First-principles data

Formula; Space group; Theory; Remark; Result
MgSb4O8; P-1; r2SCAN+D3(BJ); -; unit cell volume (13 atoms) 182.2 Å³
TiTaSi2; Cmmm; PET-OMAD-S (machine-learned potential); -; "volume of the conventional unit cell 119.8 Å³; number of formula units Z 2; volume per atom 14.98 Å³"
ReSeTe; P63mc; rev-vdW-DF2; doubtful: it relaxed to a cell whose proportions differ from the given one's by over 8%; conventional cell volume (Z = 2) 133.5 Å³
beta-pyrochlore Os2CsO6; -; PBE; -; "unit cell volume 1075 Å³; number of formula units Z 8"
MgCdS2; R3m; SCAN+rVV10; -; "unit cell volume (hexagonal axes) 567.5 Å³; number of formula units Z 6; volume per atom 23.65 Å³"
GaY; Cmcm; PBE; -; unit cell volume (Z = 4) 193.0 Å³
Ag3AuTeSe; Cm; rVV10; -; "conventional cell volume 317.2 Å³; number of atoms in the cell 12; volume per atom 26.44 Å³"
MnZr2Si2; C2/m; PBEsol; -; "unit cell volume (20 atoms) 318.4 Å³; volume per atom 15.92 Å³"
Sn2InCuBa; Imm2; PBEsol; -; unit cell volume (10 atoms) 257.3 Å³
La5Te4I; I4/m; r2SCAN+rVV10; -; "volume of the conventional unit cell 674.6 Å³; number of atoms in the cell 20; volume per atom 33.73 Å³"
A15 V3Ge; -; TM; -; "unit cell volume 105.6 Å³; number of atoms in the cell 8"
RhV; P2/m; vdW-DF3-opt2; -; unit cell volume (6 atoms) 80.35 Å³
Li2Te (lithium telluride); P4/nmm; r2SCAN; -; "volume of the unit cell 128.6 Å³; number of atoms in the cell 6"
VZr5HfSb2; Amm2; r2SCAN; -; "conventional cell volume 391.1 Å³; number of atoms in the cell 18"
InGa2BAs4; Pm; PBEsol; -; unit cell volume (Z = 1) 171.7 Å³
Zn3CdTe2Se2; Amm2; r2SCAN; -; "cell volume 433.7 Å³; number of formula units Z 2; volume per atom 27.10 Å³"
SnRb2TeSe2; P-1; r2SCAN+rVV10; -; volume of the conventional unit cell (Z = 2) 455.6 Å³
wurtzite zinc sulfide; P63mc; PBEsol+D3(BJ); -; "unit cell volume 74.73 Å³; number of formula units Z 2"
YAlSi; Cmcm; r2SCAN+D3(BJ); -; unit-cell volume (12 atoms) 259.0 Å³
InPt2Mg2; Immm; r2SCAN; -; cell volume (10 atoms) 184.4 Å³
SnAg2MgTe4; Aem2; PET-MAD-S 1.6+D3(BJ) (machine-learned potential); -; "volume of the conventional unit cell (Z = 4) 1057 Å³; volume per atom 33.02 Å³"
Al3Fe2Ce; P6/mmm; LDA; "not the ground state; doubtful"; conventional cell volume (Z = 1) 91.35 Å³
Cr23C6; Fm-3m; vdW-DF2; -; "unit cell volume 1235 Å³; number of atoms in the cell 116"
WNb; Fd-3m; r2SCAN; -; "cell volume (16 atoms) 268.3 Å³; volume per atom 16.77 Å³"